Computed values

Compound  Symmetry  System  Method  Remark  WF [eV]
Ti4VGe3  I4/mcm  (101) surface  r2SCAN  -  3.94
intermetallic YHfRu₂(1 0 0)  P4/mmm  outermost layer half a layer of YHf, subsurface 2 Ru  r2SCAN  -  3.14
intermetallic Au₂AgAl(1 1 0)  P4/mmm  6.6 Å slab  HISS  -  4.61
B2 SmTl(1 1 0)  -  5.5 Å slab  PBEsol  doubtful: the cells may differ in a second way, such as a distortion that only some of them made, so their differences needn't come from the stated change  3.04
Nb₆BiSb (niobium bismuth antimonide)  Fmmm  (3 5 1) surface plane  r2SCAN  -  3.90
intermetallic TiNb₅(0001)  P3̄m1  -  r2SCAN+rVV10  -  3.73
La5Ru2Sn  I4/mcm  (110) surface, ending in La4Ru2 over Ru  r2SCAN  -  2.84
Ge1 S3 Y4(011̄8)  R3̄m  -  PBEsol  -  3.06
intermetallic In₂Sn₇(101̄1)  P3̄1m  8.5 Å slab  vdW-DF-cx  -  3.85
TiCrMnC (titanium chromium manganese carbide)  P4/nmm  (1 1 1) surface plane  PBEsol  -  4.30
intermetallic Sc₄Pd₂CuIn(101̄0)  R3̄m  5.4 Å slab  HSE06  -  3.42
intermetallic Sc₅RuAl₄(1 0 0)  P4/mmm  outermost layer 5 Sc, subsurface RuAl₄  r2SCAN  -  3.29
intermetallic Ba₆IrGa₂(101̄0)  P6̄2m  -  r2SCAN  -  2.07
Cu4SnP10  R3m  (01-12) surface, ending in half a plane of CuP2 over Sn  r2SCAN  -  4.91
intermetallic Fe₃NiAl₄(1 0 2)  Pmma  -  r2SCAN  -  4.09
intermetallic YbRhSn(0001)  P6̄2m  outermost layer Yb₃Rh, subsurface Rh₂Sn₃  r2SCAN  -  3.00
LaSb  P4/mmm  (110) surface, 14.6 Å film  MGGAC  doubtful  3.46
intermetallic SrLaPd₄In₂(0001)  P6̄m2  outermost layer half a layer of Sr, subsurface Pd  r2SCAN  -  2.19
intermetallic Mg₄Pt₃Au(1 0 1)  P4/mmm  outermost layer half a layer of Pt, subsurface Mg  r2SCAN  -  3.79
intermetallic RhPtNi₂(1 1 0)  P4mm  7.5 Å slab  r2SCAN  doubtful  5.09
LaPd2In  P63/mmc  (10-10) surface, ending in LaPd2 over LaPd2  r2SCAN  -  3.10
intermetallic Sr₃GaAlSn₂(0 1 1)  Imm2  outermost layer Sr, subsurface Sr, Sn and Al  r2SCAN  -  2.93
intermetallic YbGa₂Al₂(0 0 1)  I4/mmm  outermost layer half a layer of Al, subsurface Ga  r2SCAN  -  3.98
CaC2-type YC₂(1 0 1)  -  outermost layer half a layer of Y, subsurface C  r2SCAN  -  2.41